DFT results

| formula | symmetry | method | unit cell volume [Å³] | number of formula units Z |
|---|---|---|---|---|
| Zn<sub>5</sub>SSe<sub>3</sub>Te | Imm2 | Stillinger-Weber (force field) | 469.0 | 2 |